Computed values

DFT (r2SCAN) run on LaCoNiAs2 in P4/nmm finished: superconducting gap parameter Δ = 0.089 meV, relative spread of the superconducting gap = 140 %, London penetration depth λL = 62 nm, ξ = 710 nm, phonon-enhanced Sommerfeld coefficient = 8.4 mJ/(K² mol of formula units), electronic density of states N(EF) for both spin directions = 0.49 per eV per atom